formula & symmetry & case & theory & result \\
\hline
V$_2$Mn$_3$Ru$_3$ & R3m & - & DFT (r2SCAN) & magnetization 0.74 T; spin polarisation at the Fermi level 39 % \\
CuMnHfS4 & Imma & at 300 K & DFT (r2SCAN) & lattice contribution to the thermal conductivity parallel to a 4.6 W/m-K; lattice thermal conductivity along the b axis 3.9 W/m-K; c-axis lattice thermal conductivity 2.8 W/m-K \\